Computed values

We ran r²SCAN on the (101) surface of Sc3RuBr4 (Pnma) and found that its surface formation energy is 0.1 J m⁻².

We ran r²SCAN+rVV10 with HSE06 band edges on a Cl atom occupying an O lattice site in BiCuO₂ (P2₁/m) (2e Wyckoff site, (x, y, z) = (0.8, 0.25, 0.92)) and found that its ZPL for capture of a valence-band hole (initial charge state -1) is 1.19 eV, its relaxation energy for hole capture in charge state -1 is 0.50 eV, its mean phonon energy of the q → q + 1 hole-capture transition with q = -1 is 21 meV, its HR factor S, lower limit (h⁺ capture, charge state -1) is 24.1, its classical activation barrier to radiationless hole capture at a centre of charge -1 is 0.24 eV and its luminescence peak if a centre of charge -1 captures a hole radiatively is 0.69 eV.

When AuGeTe2 (Pmm2) is calculated with r²SCAN+rVV10, the formation enthalpy is 0.0 eV/atom.

When D024 TiPt₃ (P6₃/mmc) is calculated with r²SCAN+SOC (remark: The undoped crystal's own electrons and holes change the coefficient by 10 μV/K or more up to 10²¹ per cm³ at 300 K, up to 10²¹ at 600 K and up to 10²¹ at 900 K, and the second set's often at heavier doping and lower temperature too. Those values, of which some even have their sign reversed, hang on the overlap, and on giving electrons and holes the same relaxation time. HSE06 gives these bands no gap), the intrinsic σ/τ along the a axis at 300 K is 22 ×10¹⁸ per Ω m s, the intrinsic σ/τ along the a axis at 600 K is 34 ×10¹⁸ per Ω m s, the intrinsic σ/τ along the a axis at 900 K is 48 ×10¹⁸ per Ω m s, the undoped electrical conductivity over relaxation time along the c axis at 300 K is 46 ×10¹⁸ per Ω m s, the undoped electrical conductivity over relaxation time along the c axis at 600 K is 53 ×10¹⁸ per Ω m s and the undoped electrical conductivity over relaxation time along the c axis at 900 K is 64 ×10¹⁸ per Ω m s.

When Ta₂Ru₃Al (P4/mmm) is calculated with r²SCAN (remark: metallic, and in good metals electrons carry most of the heat), the B/G is 2.58, the longitudinal wave speed c_L is 5.44 km/s, the transverse speed of sound is 2.75 km/s, the average sound velocity is 3.08 km/s, the θ_Debye is 373 K and the theoretical minimum κ_L is 1.0 W/(m·K).

We ran r²SCAN+rVV10 on C₁₀H₁₆O₄S₂ (P-1) and found that its shear modulus is 6.9 GPa, its Young modulus is 18.1 GPa, its Poisson's ratio ν is 0.31, its mass density is 1.55 g/cc, its hydrostatic bulk modulus is 15.2 GPa and its universal anisotropy is 2.2.

We ran r²SCAN on KCuTiSe₂S (P2₁/m) and found that its V_zz at the K nucleus is -1.33 ×10²¹ V/m², its η_Q(K) is 0.30, its unsigned quadrupole coupling constant (QCC) of K is 1.94 MHz, its position of the highest-frequency peak in the potassium NQR spectrum is 0.986 MHz, its V_zz at the Cu nucleus is 1.35 ×10²¹ V/m² and its η_Q(Cu) is 0.25.

We ran r²SCAN on CaMnB₄ (Cmmm) and found that its calcium 3d density of states at the Fermi energy per eV per calcium atom is 0.097, its manganese 3d density of states at the Fermi energy per eV per manganese atom is 0.42 and its boron 2p density of states at the Fermi energy per eV per boron atom is 0.043.

When ordered CuI₀.₅Br₁.₅ (Pm) is calculated with HSE06, the maximum absolute local magnetic moment on Cu (atomic-sphere integration) is 0.56 μ_B, the maximum absolute local magnetic moment on I (atomic-sphere integration) is 0.17 μ_B and the maximum absolute local magnetic moment on Br (atomic-sphere integration) is 0.15 μ_B.

When Cs₂NaMnF₆ (C2/m) is calculated with HSE06, the maximum absolute local magnetic moment on Mn (atomic-sphere integration) is 3.31 μ_B.

When Fe2TcBr8 (C2/m) is calculated with r²SCAN+U+rVV10 shifted to the HSE06 gap, the calculated onset energy in excess of the band gap E_g is 0.04 eV, the photon energy at which the direct absorption coefficient reaches 10 μm⁻¹ is 1.78 eV, the direct-transition absorption coefficient α(589 nm) is 2.1 per μm and the photovoltaic efficiency limit of a 0.5 μm film from direct optical transitions is 26.4 %.

We ran r²SCAN on orthorhombic erbium chromite (remark: 4f moments left out) and found that its net magnetic moment μ is 0.0 μB/atom.

We ran r²SCAN on the (010) surface of Mg8Au3Bi2 (Cmmm) (14.6 Å film) and found that its electronic density of states near the Fermi level (within about 0.2 eV) is 0.339 states/eV per atom.

When Mn₁₄FeGa (Amm2) is calculated with r²SCAN (remark: doubtful), the V/N is 14 Å³/atom.

When AsAt₃ (R-3) is calculated with rMS-RPBEl, the direction-averaged hole mass m_h (harmonic mean) is 1.103 m_e.

We ran r²SCAN on Fe2RuGa3 (P4/mmm) (remark: doubtful: it relaxed to a cell whose proportions differ from the given one's by over 8%) and found that its bulk modulus B is 156 GPa.

We ran r²SCAN+rVV10 on a film of ZrNi₃(10-10) [P6₃/mmc] on TaN(100) [Fm-3m] and found that its interfacial work of separation is 3.23 J m⁻², its shortest distance across the interface is 1.97 Å and its contact potential difference V_CPD is 1.73 eV.

When Mg₅Ag₄Zn₂ (P-1) is calculated with r²SCAN, the unscreened Drude plasma frequency ħω_p is 7.12 eV, the minimum unscreened plasma energy over polarizations is 6.47 eV, the lowest plasmon energy is 9.89 eV, the −ε_1/ε_2 at 633 nm is 0.43, the fraction of incident sunlight absorbed by an opaque specimen is 24 % and the daylight transmittance of a 10 nm film is 15 %.

When electrons trapped by the film itself in amorphous WO3 (mean over sites) is calculated with HSE06 (remark: this method failed its lab check; a learned potential made the glass; often metastable), the (-1/-2) level relative to the valence band maximum is 3.82 eV and the (-1/-2) level's depth below the conduction band minimum is -0.05 eV.

We ran r²SCAN+rVV10 on C₆H₄F₈N₂O₆ (P-1) (-1.5% strain along [100], no Poisson relaxation) (remark: doubtful) and found that its electron band mass is 8.63 m_e.

When Nb₂CAs MAX phase (0001) (P6₃/mmc) (terminated by a half-occupied layer of As over Nb) is calculated with r²SCAN, the E_vac − E_F is 5.4 eV.

We ran EAM (force field) on TiMo₁₅ (Pm-3m) and found that its Voigt–Reuss–Hill shear modulus is 118.2 GPa, its modulus of elasticity (Hill average) is 306.1 GPa, its elastic stiffness constant C11 is 421.7 GPa, its elastic stiffness constant C12 is 162.8 GPa, its elastic stiffness constant C44 is 111.2 GPa and its ν_VRH is 0.295.

We ran HSE06 on KEuSiS₄ (P2₁) and found that its electronic dielectric constant is 4.74, its refractive index is 2.18, its double refraction is 0.433, its normal-incidence reflectivity from ε_∞ is 0.137 and its electronic polarisability is 24.0 Å³ per formula unit.

When conduction electrons in rocksalt yttrium nitride (Fm-3m) is calculated with PBEsol on HSE06 bands (remark: The power factor isn't converged with the carriers' mesh of wavevectors), the maximum phonon energy is 71 meV.